compound & space group & functional & result \\
\hline
C₂₂H₃₂N₄O₄ & No. 2 & r2SCAN+rVV10 & hole effective mass mh* at 2° from [100] 4.5 m0; hole mass 10° off the (010) normal 32 m0 \\
(S₈)₃(AsI₃) & No. 160 & r2SCAN+rVV10 & c-axis hole effective mass 1.0 m0 \\
Cu₂MnCl₆ & No. 14 & r2SCAN+U & mh* along b 5.2 m0; hole effective mass mh* at 7° from [100] 5.2 m0; hole effective mass at 7° from the normal to the ab plane 7.7 m0 \\
InGaSe₃ & No. 12 & r2SCAN+rVV10 & hole mass along an axis tilted 7° from [101̄] 0.36 m0; hole mass along an axis tilted 21° from [101] 2.2 m0; mh* along b 4.8 m0 \\